Calculated properties

1. Ag1 F2 O1 (space group C2, no. 5): r2SCAN+rVV10 shifted to the HSE06 gap refractive index at long wavelengths 1.74, electronic permittivity 3.01, refractive index at 589 nm 1.91, birefringence at long wavelengths 0.433, birefringence at 589 nm 0.639, onset of direct absorption at 1 per μm 2.55 eV
2. H8 N4 Rb1 Y1 (space group C2/c, no. 15): r2SCAN shifted to the HSE06 gap refractive index at long wavelengths 1.64, electronic permittivity 2.68, refractive index at 589 nm 1.66, birefringence at long wavelengths 0.030, birefringence at 589 nm 0.038, Abbe number 33